Calculated properties

r2SCAN predicts that hcp Fe (P6_3/mmc) (spin-unpolarized) has a ΔE_f of 0.66 eV/atom.
PBEsol gives W2V2Si3Ge (Pm) a ΔE_f of -0.19 eV/atom.
r2SCAN predicts that hcp Pd has a ΔE_f of 0.03 eV/atom.
r2SCAN+rVV10 predicts that Bi5Sb7 (Cm) has a ΔE_f of -0.01 eV/atom.
r2SCAN+rVV10 predicts that Rb2CaBrCl3 (Immm) has a ΔE_f of -2.40 eV/atom.
LDA gives ScPt5Ge (P4/mmm) a ΔE_f of -0.84 eV/atom.
r2SCAN+rVV10 gives Cs3Pu2Cl8 (P-1) a ΔE_f of -2.40 eV/atom.
SevenNet-0 (machine-learned potential) gives Ca2Pd3Pt3Al4 (Cmmm) a ΔE_f of -0.96 eV/atom.
PBEsol gives Sc2ZnSb4 (P-4m2) a ΔE_f of -0.52 eV/atom.
r2SCAN predicts that LiAlSi5 (Cmc2_1) has a ΔE_f of 0.03 eV/atom.
r2SCAN+rVV10 gives Rb2EuCl4 (I4/mmm) a ΔE_f of -2.45 eV/atom.
r2SCAN+rVV10 predicts that Hf2ZrGe3Sb2Te (P4/nmm) has a ΔE_f of -0.67 eV/atom.
r2SCAN predicts that Ti4CoPd (P4/mmm) has a ΔE_f of -0.37 eV/atom.
r2SCAN gives CoNi7 (Fm-3m) a ΔE_f of 0.00 eV/atom.
vdW-DF3-opt2 predicts that α-BiB3O6 (C2) has a ΔE_f of -2.28 eV/atom.
r2SCAN+rVV10 predicts that Cs5(AsO4)F2 (Amm2) has a ΔE_f of -2.21 eV/atom.